Computed values

With r2SCAN+rVV10, we obtain for Al2MoNaF6 (#225) an enthalpy of formation of -2.07 eV atom⁻¹.
With r²SCAN, we obtain for TlPuF4 (P4/mmm) an electron effective mass m* of 17.00 m_0.